We ran r2SCAN on tetragonal Mg₁₂In₃Ga (P4/mmm) and found that its energy above hull is 12 meV/atom, its cohesive energy is 2.01 eV/atom, its states at Fermi level is 0.38 per eV per atom, its unenhanced Sommerfeld coefficient is 14.2 mJ/(mol K²) and its density is 3.38 g/cm³.